DFT results

Compound; Symmetry; Method; Remark; Result
Cu2CdSiP4; Pc; DFT (r2SCAN); -; "cell volume V (16 atoms) 270.1 Å³; volume per atom 16.88 Å³"
Ag4GeCS6; No. 8; DFT (r2SCAN); -; cell volume V (Z = 2) 540.3 Å³
CuBiS2; R-3m; DFT (PBEsol); -; "cell volume V (hexagonal axes) 228.7 Å³; number of formula units Z 3"
Pt5InAs; No. 123; DFT (r2SCAN); -; cell volume V (Z = 1) 114.9 Å³
NbMoCo10; No. 148; BEEF-vdW; -; cell volume V (hexagonal axes, Z = 3) 424.5 Å³
Sn3SiO8; No. 65; CHGNet 0.3.0 (machine-learned potential); -; "cell volume V 272.7 Å³; number of atoms in the cell 24; volume per atom 11.36 Å³"
Rb3Fe2Br2Cl7; No. 8; r2SCAN+U+rVV10; -; "cell volume V 763.3 Å³; number of formula units Z 2"
PbVO2H; No. 123; DFT (PBEsol); "not the ground state; doubtful"; cell volume V (Z = 1) 56.79 Å³
SrTaN2; No. 166; DFT (r2SCAN); -; "cell volume V (hexagonal axes, Z = 3) 158.0 Å³; volume per atom 13.17 Å³"
BaCaNb2O6; No. 123; DFT (PBEsol); -; "cell volume V 130.6 Å³; number of formula units Z 1"
Ce2Ni5Cu5; Amm2; DFT (PBE); -; "cell volume V 348.3 Å³; number of formula units Z 2; volume per atom 14.51 Å³"
SiGeO4; No. 1; DFT (PBEsol); doubtful; "cell volume V (12 atoms) 216.3 Å³; volume per atom 18.03 Å³"
SnGe7; No. 25; DFT (LDA); -; "cell volume V 185.2 Å³; number of formula units Z 1; volume per atom 23.15 Å³"
Ta4W5; No. 139; EAM (force field); -; cell volume V (Z = 2) 300.1 Å³
CaBi2TaO8; No. 65; DFT (r2SCAN); -; cell volume V (Z = 2) 331.9 Å³
PtNiCu2; No. 12; EAM (force field); -; cell volume V (Z = 2) 93.69 Å³
Co2O3; No. 63; DFT (PBEsol); not the ground state; "cell volume V 167.6 Å³; number of formula units Z 4; volume per atom 8.380 Å³"
ZrPdP; No. 189; PET-OMat-S (machine-learned potential); -; cell volume V (9 atoms) 145.4 Å³
LaY4Al5; P4/mmm; PET-OMat-S (machine-learned potential); -; "cell volume V 241.2 Å³; number of atoms in the cell 10"
TaPdGe; P-62m; DFT (LDA); -; "cell volume V 137.7 Å³; number of formula units Z 3"
BiHgOBr; No. 129; r2SCAN+rVV10; -; "cell volume V 184.5 Å³; number of formula units Z 2; volume per atom 23.06 Å³"
TaWMo2; No. 12; SevenNet-0 (machine-learned potential); -; "cell volume V 132.4 Å³; number of atoms in the cell 8"
LiCaNi2Ge2; No. 164; DFT (r2SCAN); -; cell volume V (6 atoms) 96.72 Å³
Sc2MgO4; No. 160; DFT (LDA); -; "cell volume V (hexagonal axes) 246.3 Å³; number of atoms in the cell 21; volume per atom 11.73 Å³"